1. TiNb2C2 (Immm): HSEsol+SOC unit cell volume (Z = 2) 124.9 Å³, volume per atom 12.49 Å³
2. VZrF6 (I4/mmm, No. 139): r²SCAN unit cell volume 270.0 Å³, number of formula units Z 2
3. SnPb5S5Se (Pm, No. 6): r²SCAN cell volume 323.6 Å³, number of atoms in the cell 12
4. BeCd2MgS4 (Pmn21, No. 31): HSE06 volume of the unit cell 344.0 Å³, number of atoms in the cell 16